Calculated properties

1. Ni2GeO4 [Fd-3m, No. 227], gap: HSE06, wavelength: 205, period: 100, width: 30, height: 150: Meep, on r2SCAN+U with the gap of HSE06 WGP extinction ratio at λ = 205 nm 25.9 dB, wire grid polariser transmission at 205 nm 37 %
2. YZn13 [Fm-3c, No. 226]: r2SCAN meta-GGA shear modulus 42.9 GPa, E 112 GPa, lateral contraction ratio ν 0.31, ρ_calc 7.29 g/cc, incompressibility K 96.2 GPa, universal anisotropy index (5G_V/GR + KV/KR − 6) 0.27
3. Cs2HgSb4S8 [P-1]: r2SCAN+rVV10 E_hull 5 meV per atom, cohesion energy 3.16 eV atom⁻¹, ρ_calc 4.39 g/cc, energy of formation including the spin-orbit interaction -0.620 eV atom⁻¹
4. CdGaAsS [Pca21]: r2SCAN meta-GGA net magnetic moment μ 0.00 μB per atom
5. CoPt3Si8 [Pm-3m, No. 221]: DFT-LDA wavenumber of the lowest-lying optical phonon at the Brillouin zone centre (negative if imaginary) 99.64 cm⁻¹
6. Sr4Mg3Zn2 [C2/m]: r2SCAN meta-GGA elastic stiffness C46 -2.8 GPa
7. ordered Mg0.5Hg0.5Te [P-4m2, No. 115], temp. 300 K: r2SCAN+rVV10 median mean free path of heat carriers 11 nm, median group velocity vg of the heat carriers 1.5 km s⁻¹, median relaxation time of heat-carrying phonons 8.7 ps
8. VNi [P4/nmm, No. 129], (100) surface plane, 8.8 Å thick: WC density of states within about 0.2 eV of the Fermi energy 1.289 states/eV per atom
9. BaSn2Sb2 [R-3m, No. 166], (01-12) surface plane, terminated by Sn over Sb: r2SCAN+rVV10 shift of the outer Sn atoms toward the vacuum, relative to the slab midplane -0.55 angstrom
10. RbLaS2(10-14) [R-3m] on a CuPN2(101) [I-42d] substrate: r2SCAN+rVV10 with HSE06 band edges valence band lineup (RbLaS2 measured from CuPN2) 0.0906 eV, conduction band lineup (RbLaS2 measured from CuPN2) 0.230 eV
11. La2MgPt3P4 [P-4m2]: r2SCAN meta-GGA absolute value of eQV_zz/h at the magnesium nucleus 0.637 MHz, maximum magnesium nuclear quadrupole resonance (NQR) frequency 0.191 MHz
12. Y6In2N [Fm-3m]: r2SCAN meta-GGA real part of the dielectric constant at a wavelength of 633 nm -4.9, imaginary part of the dielectric function at 633 nm 17
13. C12H36Cl2P4W [I-42m, No. 121]: r2SCAN+rVV10 cohesive energy per atom with spin-orbit coupling (SOC) 3.91 eV atom⁻¹
14. Na2CePuS4 [P2/m]: r2SCAN meta-GGA V/N 24.4 Å^3/atom
15. CaTiSiO5 [C2/c], (110) surface, ending in O over CaSiO, from the bulk band edges: r2SCAN meta-GGA surface ionisation energy 7.97 eV
16. BaAg8As4 [I4/m]: r2SCAN meta-GGA volume-normalised absorption cross-section of a small spherical particle in water over 400–700 nm 14 μm²/μm³, volume-normalised absorption cross-section of a small spherical particle in water over 700–1350 nm 7.5 μm²/μm³